[HSE06] C17H18N2O (P-1): computed minimum direct band gap = 3.56 eV, computed Eg^SOC = 3.56 eV
[PET-OMat-S (machine-learned potential)] Ni2Au2Co (I4mm): volume = 13.7 Å³/atom